Calculated properties

## ZrAs2 in Pnma
PBE results
unit-cell volume: 232.9 Å³
number of formula units Z: 4

## tetragonal carbon ditelluride in P42/mnm, #136
HSE06+D3 results
cell volume: 242.1 Å³
number of formula units Z: 2
volume per atom: 40.34 Å³

## orthorhombic Hg2 Mg1 S3 in Imm2, #44
LDA results
conventional cell volume (12 atoms): 287.2 Å³

## cubic magnesium cobaltite in Fd-3m, #227
r²SCAN+U results
unit cell volume: 529.2 Å³
number of atoms in the cell: 56
volume per atom: 9.450 Å³